First-principles data

Q: What does r2SCAN+U give for KFe₄P₃O₁₂ (P2₁/c)?
A: The J_s is 0.36 T.

Q: What does PET-OMAD-S (machine-learned potential) give for HgPb₃STe₃ (Amm2)?
A: The K_0 is 30 GPa.

Task: estimate the r2SCAN+rVV10 and r2SCAN result for Au3NbTe2Se2 (Cmm2).
Answer: frequency of the most intense Raman mode 180 1/cm, area percentage of the strongest Raman peak 31, scattering efficiency of the most intense Raman band 5600 ×10⁻⁹ per cm per sr, sum of the scattering efficiencies of all Raman lines 18000 ×10⁻⁹ per cm per sr and Tr(ε_∞)/3 9.12

Task: estimate the r2SCAN + spin-orbit coupling result for electrons as charge carriers in SnIn₂Se (I-42d) (remark: The undoped crystal's own electrons and holes change the coefficient by 10 μV/K or more up to 10¹⁸ per cm³ at 300 K, up to 10¹⁸ at 600 K and up to 10¹⁹ at 900 K, and the second set's often at heavier doping and lower temperature too. Those values hang on the gap, and on giving electrons and holes the same relaxation time. r2SCAN can close a real gap).
Answer: S at carrier concentration 1e+18 cm⁻³ and T = 900 K -68 μV K⁻¹ and S at carrier concentration 1e+19 cm⁻³ and T = 900 K -80 μV K⁻¹

Q: What does DFT-r2SCAN give for Au₄CaGe₂ (C2/m)?
A: The real part of the relative permittivity at 633 nm is -4.6 and the imaginary part of the dielectric constant at a wavelength of 633 nm is 26.

Q: What does DFT-r2SCAN give for B27 titanium monosilicide (at T = 300 K) (remark: metallic, and in good metals electrons carry most of the heat; the lattice part leaves out scattering by electrons, so may be too high)?
A: The electronic thermal conductivity κ_e at 300 K estimated using the Wiedemann-Franz law is 35 W/m·K, the lattice component of thermal conductivity (κ_l) is 28 W/m·K, the isotope-pure lattice thermal conductivity (LTC) is 30 W/m·K, the lattice thermal conductivity including grain-boundary scattering (100 nm grains) is 17 W/m·K, the lattice thermal diffusivity is 12 mm²/s, the constant-volume volumetric heat capacity ρc_v is 2.36 MJ/(m³ K) and the heat-capacity-weighted mean anharmonic linewidth relative to frequency (%) is 0.36.
Experiment gives TiSi (Pnma) a thermal conductivity of 17.2 W/(m K) (298 K).

Task: estimate the r2SCAN+rVV10 shifted to the HSE06 gap result for ZnIn2Te4 (P-42m).
Answer: calculated absorption onset relative to the band gap 0.07 eV, lowest photon energy with direct absorption coefficient α_dir ≥ 10 μm⁻¹ 2.45 eV, 589 nm absorption coefficient due to k-conserving transitions 5.3 per μm and ideal solar cell efficiency for a 0.5 μm thick absorber with direct absorption only 28.5 %

Q: What does r2SCAN+rVV10 shifted to the HSE06 gap give for SnAg₂BaTeS₃ (P1)?
A: The calculated absorption onset relative to the band gap is 0.86 eV, the lowest photon energy with direct absorption coefficient α_dir ≥ 10 μm⁻¹ is 2.76 eV, the 589 nm absorption coefficient due to k-conserving transitions is 0.76 per μm and the ideal solar cell efficiency for a 0.5 μm thick absorber with direct absorption only is 13.8 %.